Calculated properties

1. InCu [P6_3/mmc]: AM05 unit cell volume 73.36 Å³, number of formula units Z 2
2. Bi2O2Te [I4/mmm]: DFT-PBE volume of the unit cell (10 atoms) 212.6 Å³
3. Be2TeSe [I-42d]: DFT-r2SCAN volume of the conventional unit cell 316.6 Å³, number of formula units Z 4
4. ScCuGa2 [Cmcm]: DFT-r2SCAN cell volume V 253.8 Å³, number of atoms in the cell 16
5. Ba2Pt4SnBi3 [P-4m2]: r2SCAN+rVV10 unit cell volume (10 atoms) 255.1 Å³
6. MnTe [P6_3/mmc]: DFT-PBEsol cell volume V (Z = 2) 85.94 Å³
7. NaAlSSe [R3m]: PET-MAD-S 1.6 (machine-learned potential) volume of the conventional unit cell (hexagonal axes, 12 atoms) 306.9 Å³, volume per atom 25.58 Å³
8. ScHf2N [P63/mmc]: DFT-r2SCAN unit cell volume 275.7 Å³, number of atoms in the cell 16
9. Cu2AuAg6Sn3 [C2/m]: DFT-PBEsol volume of the unit cell 415.6 Å³, number of atoms in the cell 24
10. LaTiO2Se [P4/mmm]: DFT-PBEsol cell volume V (5 atoms) 79.61 Å³
11. Ga4B9N9Se4 [R-3m]: r2SCAN+rVV10 unit-cell volume (hexagonal axes, Z = 6) 2182 Å³
12. Ta8Ge3C [P422]: r2SCAN+rVV10 cell volume V 188.2 Å³, number of atoms in the cell 12
13. CaMgSe2 [P4/mmm]: DFT-r2SCAN unit-cell volume (4 atoms) 94.24 Å³
14. CdZnSe2 [R3m]: r2SCAN+rVV10 unit cell volume (hexagonal axes) 303.7 Å³, number of formula units Z 3
15. TaW6Co [P4/mmm]: HSE12s unit cell volume 125.4 Å³, number of formula units Z 1
16. MnAg2Sn [Fm-3m]: DFT-PBEsol unit cell volume (Z = 4) 282.8 Å³, volume per atom 17.67 Å³
17. CuInGa [Pmmm]: DFT-r2SCAN volume of the unit cell (Z = 2) 107.4 Å³
18. Cs5Ge3 [C2]: DFT-r2SCAN cell volume V 3852 Å³, number of formula units Z 8, volume per atom 60.19 Å³
19. Y6Al2O [Fm-3m]: DFT-r2SCAN cell volume 875.0 Å³, number of formula units Z 4
20. InAl3NSb3 [R3m]: DFT (LDA) conventional cell volume (hexagonal axes) 592.9 Å³, number of atoms in the cell 24
21. Sr2Bi2O2S3 [C2/m]: MACE-MPA-0 (machine-learned potential) volume of the conventional unit cell (Z = 2) 425.3 Å³
22. Fe3Ir13 [Amm2]: DFT-r2SCAN unit-cell volume (Z = 2) 444.8 Å³
23. K4SnO4 [P-1]: DFT-PBE volume of the conventional unit cell (Z = 2) 378.5 Å³
24. Y5AlTe4 [I4/m]: r2SCAN+rVV10 cell volume 577.0 Å³, number of atoms in the cell 20